DFT results

Ca₂TaPt₄Ga₃ (space group P4̄m2) was studied in DFT-r2SCAN, where its elastic shear modulus equals 37.1 GPa, its modulus of elasticity equals 101 GPa, its Poisson ratio (ν) equals 0.37, its crystallographic density Dx equals 11 g cm⁻³, its B equals 125 GPa and its universal anisotropy equals 0.82.
Within DFT-PBEsol, Zr₅N₆ (space group C2/m) is found to have an elastic shear modulus of 149 GPa and a modulus of elasticity of 366 GPa.
Y₄BiTe₃ (space group I4/mmm) was studied in DFT-PBEsol, where its elastic shear modulus equals 29 GPa and its modulus of elasticity equals 76 GPa.
Within DFT-r2SCAN, Ni4RuAlTe2 (space group I4/mmm) is found to have an elastic shear modulus of 22 GPa and a modulus of elasticity of 54 GPa.
Ca2Pd4Zn5 (space group Fmmm) was studied in DFT-r2SCAN, where its elastic shear modulus equals 34.0 GPa, its modulus of elasticity equals 90.1 GPa, its Poisson ratio (ν) equals 0.33, its crystallographic density Dx equals 6.86 g cm⁻³, its B equals 83.9 GPa and its universal anisotropy equals 0.31.
BiCoPtO₆ (space group P3̄1c) was studied in r2SCAN+U, where its elastic shear modulus equals 84.2 GPa, its modulus of elasticity equals 209 GPa, its Poisson ratio (ν) equals 0.24, its crystallographic density Dx equals 9.14 g cm⁻³, its B equals 127 GPa and its universal anisotropy equals 0.64.
SrTh₃Al₈ (space group Pmmn) was studied in DFT-r2SCAN, where its elastic shear modulus equals 50 GPa and its modulus of elasticity equals 120 GPa.
Within DFT-r2SCAN, PtZn₃ (space group Pm3̄m) is found to have an elastic shear modulus of 46 GPa and a modulus of elasticity of 124 GPa.
Within DFT-r2SCAN, Ba₈AlRh₇F₄₀ (space group P1̄) is found to have an elastic shear modulus of 29 GPa and a modulus of elasticity of 74 GPa.
Within DFT-r2SCAN, ZnAl₄As₄Se (space group Pmn2₁) is found to have an elastic shear modulus of 41 GPa and a modulus of elasticity of 105 GPa.
TiPdPtCu (space group I4̄m2) was studied in DFT-r2SCAN, where its elastic shear modulus equals 85.9 GPa, its modulus of elasticity equals 226 GPa, its Poisson ratio (ν) equals 0.32, its crystallographic density Dx equals 12.1 g cm⁻³, its B equals 206 GPa and its universal anisotropy equals 0.81.
Y6Mg5Au (space group Cmmm) was studied in DFT-r2SCAN, where its elastic shear modulus equals 28.1 GPa, its modulus of elasticity equals 70.7 GPa, its Poisson ratio (ν) equals 0.26, its crystallographic density Dx equals 4.41 g cm⁻³, its B equals 48.8 GPa and its universal anisotropy equals 1.5.
Within DFT-r2SCAN, Bi₆VO₁₂ (space group R3̄) is found to have an elastic shear modulus of 25.7 GPa, a modulus of elasticity of 70.1 GPa, a Poisson ratio (ν) of 0.36, a crystallographic density Dx of 8.90 g cm⁻³, a B of 85.4 GPa and a universal anisotropy of 4.1.
Within DFT-r2SCAN, ScMgZn (space group P6₃/mmc) is found to have an elastic shear modulus of 37.7 GPa, a modulus of elasticity of 94.9 GPa, a Poisson ratio (ν) of 0.26, a crystallographic density Dx of 3.87 g cm⁻³, a B of 65.2 GPa and a universal anisotropy of 0.56.
Within DFT-r2SCAN, lithium monoboride (space group P6₃/mmc) is found to have an elastic shear modulus of 34.9 GPa, a modulus of elasticity of 90.1 GPa, a Poisson ratio (ν) of 0.29, a crystallographic density Dx of 1.36 g cm⁻³, a B of 58.7 GPa and a universal anisotropy of 36. As measured, it has a bulk modulus of 48 GPa.
Within DFT-r2SCAN, Zn₅Se₄S (space group P3m1) is found to have an elastic shear modulus of 30.4 GPa, a modulus of elasticity of 79.1 GPa, a Poisson ratio (ν) of 0.30, a crystallographic density Dx of 5.07 g cm⁻³, a B of 67.1 GPa and a universal anisotropy of 0.23.